First-principles data

DFT-HSE06 predicts that Hg2INaO2 (#66) has a calculated band gap Eg of 2.5 eV.